{"compound": "Ca3BN3", "space_group": "P4/mmm", "system": "interstitial Ca, in the growth that favours it most", "method": "r2SCAN with HSE06 band edges", "remark": "further charges may be stable", "formation energy E_f of the defect with charge +2 for a Fermi level at the top of the valence band [eV]": 2.41, "formation energy E_f of the defect with charge +1 for a Fermi level at the top of the valence band [eV]": 3.64, "formation energy E_f of the defect with charge 0 for a Fermi level at the top of the valence band [eV]": 4.89}
{"compound": "wurtz-stannite Cu₂MgSiSe₄", "system": "substitutional phosphorus impurity at the silicon site (PSi), in the growth regime where the defect forms most readily", "method": "r2SCAN with HSE06 band edges", "formation energy E_f of the defect with charge +1 for a Fermi level at the top of the valence band [eV]": 0.95, "formation energy E_f of the defect with charge 0 for a Fermi level at the top of the valence band [eV]": 2.02, "formation energy E_f of the defect with charge -1 for a Fermi level at the top of the valence band [eV]": 3.51}
{"compound": "antifluorite sodium selenide", "system": "copper in an interstitial position (Cuᵢ), in the growth regime where the defect forms most readily", "method": "r2SCAN+rVV10 with HSE06 band edges", "remark": "further charges may be stable", "formation energy E_f of the defect with charge +2 for a Fermi level at the top of the valence band [eV]": -0.25, "formation energy E_f of the defect with charge +1 for a Fermi level at the top of the valence band [eV]": 0.24, "formation energy E_f of the defect with charge -1 for a Fermi level at the top of the valence band [eV]": 5.60}
{"compound": "Cu1 In1 Se3 Zr1", "space_group": "Cmcm", "system": "substitutional tin impurity at the indium site (SnIn), in the growth regime where the defect forms most readily", "method": "r2SCAN with HSE06 band edges", "formation energy E_f of the defect with charge +1 for a Fermi level at the top of the valence band [eV]": -0.08, "formation energy E_f of the defect with charge 0 for a Fermi level at the top of the valence band [eV]": 0.70}
{"compound": "Cu1 In1 Mg1 Te3", "space_group": "Cm", "system": "substitutional zinc impurity at the indium site (ZnIn), in the growth regime where the defect forms most readily", "method": "r2SCAN+rVV10 with HSE06 band edges", "formation energy E_f of the defect with charge +1 for a Fermi level at the top of the valence band [eV]": 1.44, "formation energy E_f of the defect with charge 0 for a Fermi level at the top of the valence band [eV]": 0.48, "formation energy E_f of the defect with charge -1 for a Fermi level at the top of the valence band [eV]": 0.71}
{"compound": "O8 Rh1 Sr4 Ta1", "space_group": "Cmmm", "system": "substitutional nitrogen impurity at the oxygen site (NO), Wyckoff 8o, x = 0.25, y = 0, z = 0.25, most favourable growth conditions for forming this defect", "method": "r2SCAN with HSE06 band edges", "formation energy E_f of the defect with charge -1 for a Fermi level at the top of the valence band [eV]": 4.09}
{"compound": "double perovskite Ba₂YSbO₆", "system": "substitutional potassium impurity at the barium site (KBa), in the growth regime where the defect forms most readily", "method": "r2SCAN with HSE06 band edges", "remark": "further charges may be stable", "formation energy E_f of the defect with charge +1 for a Fermi level at the top of the valence band [eV]": 1.50, "formation energy E_f of the defect with charge 0 for a Fermi level at the top of the valence band [eV]": 1.18, "formation energy E_f of the defect with charge -1 for a Fermi level at the top of the valence band [eV]": 1.79}
{"compound": "2H-gallium phosphide", "system": "phosphorus interstitial (Pᵢ), in the growth regime where the defect forms most readily", "method": "r2SCAN with HSE06 band edges", "formation energy E_f of the defect with charge +3 for a Fermi level at the top of the valence band [eV]": 3.24, "formation energy E_f of the defect with charge +2 for a Fermi level at the top of the valence band [eV]": 3.23, "formation energy E_f of the defect with charge +1 for a Fermi level at the top of the valence band [eV]": 2.90, "formation energy E_f of the defect with charge 0 for a Fermi level at the top of the valence band [eV]": 3.60, "formation energy E_f of the defect with charge -1 for a Fermi level at the top of the valence band [eV]": 4.76}
{"compound": "ZrOTe", "space_group": "P4/nmm", "system": "O vacancy, in the growth that favours it most", "method": "r2SCAN+rVV10 with HSE06 band edges", "remark": "further charges may be stable", "formation energy E_f of the defect with charge 0 for a Fermi level at the top of the valence band [eV]": 0.26}
{"compound": "CaBi2O4", "space_group": "C2/c", "system": "interstitial H, in the growth that favours it most", "method": "r2SCAN with HSE06 band edges", "formation energy E_f of the defect with charge +1 for a Fermi level at the top of the valence band [eV]": -1.82, "formation energy E_f of the defect with charge -1 for a Fermi level at the top of the valence band [eV]": 4.12}
{"compound": "Ga2AlN3", "space_group": "Imm2", "system": "interstitial Ga, in the growth that favours it most", "method": "r2SCAN with HSE06 band edges", "formation energy E_f of the defect with charge +2 for a Fermi level at the top of the valence band [eV]": 3.18, "formation energy E_f of the defect with charge +1 for a Fermi level at the top of the valence band [eV]": 5.77, "formation energy E_f of the defect with charge 0 for a Fermi level at the top of the valence band [eV]": 9.24, "formation energy E_f of the defect with charge -1 for a Fermi level at the top of the valence band [eV]": 13.00, "formation energy E_f of the defect with charge -2 for a Fermi level at the top of the valence band [eV]": 17.43}
{"compound": "Li8 Nb7 O24 Ta1", "space_group": "R3", "system": "lithium on the tantalum site (LiTa), in the growth regime where the defect forms most readily", "method": "r2SCAN with HSE06 band edges", "formation energy E_f of the defect with charge +3 for a Fermi level at the top of the valence band [eV]": 1.93, "formation energy E_f of the defect with charge +2 for a Fermi level at the top of the valence band [eV]": 2.81, "formation energy E_f of the defect with charge +1 for a Fermi level at the top of the valence band [eV]": 3.95, "formation energy E_f of the defect with charge 0 for a Fermi level at the top of the valence band [eV]": 5.60, "formation energy E_f of the defect with charge -1 for a Fermi level at the top of the valence band [eV]": 7.38}
{"compound": "Ba3V2O8", "space_group": "R-3m", "system": "W on V's site, in the growth that favours it most", "method": "r2SCAN with HSE06 band edges", "remark": "further charges may be stable", "formation energy E_f of the defect with charge +1 for a Fermi level at the top of the valence band [eV]": -3.47, "formation energy E_f of the defect with charge -1 for a Fermi level at the top of the valence band [eV]": 6.17}
{"compound": "luzonite-type InGa₃As₄", "system": "arsenic on the gallium site (AsGa), in the growth regime where the defect forms most readily", "method": "r2SCAN+rVV10 with HSE06 band edges", "formation energy E_f of the defect with charge +2 for a Fermi level at the top of the valence band [eV]": 0.63, "formation energy E_f of the defect with charge +1 for a Fermi level at the top of the valence band [eV]": 0.92, "formation energy E_f of the defect with charge 0 for a Fermi level at the top of the valence band [eV]": 1.59, "formation energy E_f of the defect with charge -1 for a Fermi level at the top of the valence band [eV]": 3.17}
{"compound": "In1 Sc1 Te3", "space_group": "Cmc2₁", "system": "tellurium interstitial (Teᵢ), in the growth regime where the defect forms most readily", "method": "r2SCAN+rVV10 with HSE06 band edges", "remark": "further charges may be stable", "formation energy E_f of the defect with charge -2 for a Fermi level at the top of the valence band [eV]": 3.80}
{"compound": "Bi2 La4 S9", "space_group": "Pnma", "system": "hydrogen in an interstitial position (Hᵢ), in the growth regime where the defect forms most readily", "method": "r2SCAN+rVV10 with HSE06 band edges", "formation energy E_f of the defect with charge +1 for a Fermi level at the top of the valence band [eV]": 0.21, "formation energy E_f of the defect with charge -1 for a Fermi level at the top of the valence band [eV]": 2.07}